Computed values

rhombohedral Sb (No. 166) was studied in rev-vdW-DF2, where its volume of the conventional unit cell (hexagonal axes) equals 187.8 Å³ and its number of atoms in the cell equals 6.

Within r²SCAN, GeSiTe3 (No. 2) is found to have a volume of the conventional unit cell (Z = 2) of 377.4 Å³.

Zn2Sn2SeTe3 (R3m) was studied in GGA-PBEsol, where its volume of the conventional unit cell (hexagonal axes) equals 609.3 Å³ and its number of formula units Z equals 3.

alpha-SeO2 was studied in r²SCAN, where its volume of the conventional unit cell (24 atoms) equals 364.1 Å³ and its volume per atom equals 15.17 Å³.

Within r²SCAN, Li6Pt2Sn (P6/mmm) is found to have a volume of the conventional unit cell of 131.1 Å³, a number of formula units Z of 1 and a volume per atom of 14.57 Å³.

Within r²SCAN, Li2NiAsH (No. 160) is found to have a volume of the conventional unit cell (hexagonal axes) of 195.8 Å³ and a number of atoms in the cell of 15.

Within r²SCAN, erbium magnesium silicide (Er4Mg3Si2) (No. 10) is found to have a volume of the conventional unit cell of 216.0 Å³ and a number of atoms in the cell of 9.

manganese silicide (MnSi2) (No. 123) was studied in r²SCAN, where its volume of the conventional unit cell equals 38.37 Å³ and its number of atoms in the cell equals 3.

zinc platinum phosphide (ZnPtP2) (No. 160) was studied in PET-OMat-S (machine-learned potential), where its volume of the conventional unit cell (hexagonal axes) equals 236.8 Å³, its number of atoms in the cell equals 12 and its volume per atom equals 19.73 Å³.

Within r²SCAN+D3(BJ), NbW3S4Se4 (Pm) is found to have a volume of the conventional unit cell (12 atoms) of 234.9 Å³.

gadolinium silicide (Gd3Si2) (No. 127) was studied in PET-OMat-S (machine-learned potential), where its volume of the conventional unit cell (Z = 2) equals 242.7 Å³.

the W-Ag compound W5Ag (No. 65) was studied in EAM (force field), where its volume of the conventional unit cell equals 197.3 Å³ and its number of atoms in the cell equals 12.